First-principles data

r2SCAN predicts that a (001) slab of ScCrO₃ (scandium chromite) in Pnma, no. 62 (film thickness 5.0 Å) (remark: not the ground state) has a largest spin moment on one atom of 2.464 μB.
r2SCAN gives Au₂Ni₆NS in R3̄m, no. 166 a unscreened plasma energy of free electrons of 2.90 eV, a least unscreened plasma energy over polarisations of 2.42 eV, a sunlight absorbed by an opaque piece of 49 %, a daylight through a 10 nm film of 36 %, a width of hyperbolic range of 0.00 eV and a mean interband ε2 from 800 to 2500 nm of 34.
PBEsol predicts that MgGa2Al in Pnma has a density of 4.40 g/cm³, an energy above competing phases of 30 meV/atom and a states at Fermi level of 0.35 per eV per atom.
r2SCAN with spin–orbit coupling predicts that conduction-band electrons in CaGeO₃ (calcium metagermanate) in C2/c, no. 15 has a Seebeck coefficient at 600 K (doping 1e+18 per cm³) of -480 μV/K, a Seebeck coefficient at 600 K (doping 1e+19 per cm³) of -285 μV/K and a Seebeck coefficient at 600 K (doping 1e+20 per cm³) of -115 μV/K.